First-principles data

* GaAlN2 (P3m1): PBEsol unit cell volume 131.0 Å³, number of formula units Z 3, volume per atom 10.92 Å³
* BaSrHf2Ag4Bi4 (R3m): PET-OMat-S (machine-learned potential) conventional cell volume (hexagonal axes, 36 atoms) 1074 Å³
* Ba4Zr2HfTiO12 (I4mm): rSCAN unit-cell volume 569.1 Å³, number of atoms in the cell 40
* RbAsS3 (Immm): r2SCAN+rVV10 unit cell volume 559.4 Å³, number of formula units Z 4, volume per atom 27.97 Å³
* W2B (I4/mcm): r2SCAN+SOC volume of the conventional unit cell 147.1 Å³, number of formula units Z 4
* WTiO4 (Cmmm): PBE volume of the conventional unit cell 132.8 Å³, number of formula units Z 2
* Hg2SeTe (R3m): Stillinger-Weber (force field) cell volume V (hexagonal axes) 370.1 Å³, number of atoms in the cell 12, volume per atom 30.84 Å³
* Hf2Si3Ge5 (R3m): PBE volume of the unit cell (hexagonal axes) 730.2 Å³, number of atoms in the cell 30, volume per atom 24.34 Å³
* alpha-Dy2S3: vdW-DF3-opt2 volume of the conventional unit cell (Z = 4) 420.2 Å³
* ScNbN2 (R-3m): r2SCAN unit cell volume (hexagonal axes, 12 atoms) 130.7 Å³
* Sr3SiO (Pnma): HSE06 volume of the conventional unit cell (20 atoms) 512.4 Å³
* tetragonal Na3PS4 (P-421c): AM05 unit cell volume 346.6 Å³, number of formula units Z 2
* Ta4NiIr7 (C2/m): PBEsol unit cell volume 355.1 Å³, number of formula units Z 2
* Ti3N (P6_322): PBEsol conventional cell volume (Z = 2) 107.7 Å³
* TeSe2 (C2/m): rev-vdW-DF2 unit cell volume (Z = 2) 191.7 Å³
* TaSbO5 (I4mm): PBE cell volume 267.2 Å³, number of atoms in the cell 14
* GeNbCSn (P3m1): MACE-MPA-0 (machine-learned potential) cell volume V (8 atoms) 149.8 Å³
* In2Se3 (Cm): HSE06+D3(BJ) volume of the unit cell 247.0 Å³, number of formula units Z 2, volume per atom 24.70 Å³
* Pt2CoAl4 (P4/mmm): LDA cell volume V 100.7 Å³, number of formula units Z 1
* ScAl3N4 (Amm2): r2SCAN unit-cell volume (16 atoms) 182.6 Å³, volume per atom 11.41 Å³
* MgSnO3 (R3c): LDA conventional cell volume (hexagonal axes) 327.0 Å³, number of atoms in the cell 30
* AuAl2TiS5 (P3m1): r2SCAN+rVV10 unit cell volume (9 atoms) 172.5 Å³, volume per atom 19.17 Å³
* GeSSe (Cc): MS1 unit-cell volume (12 atoms) 326.1 Å³, volume per atom 27.17 Å³
* KGaTi2O6 (Cmcm): r2SCAN+rVV10 unit cell volume (Z = 4) 519.2 Å³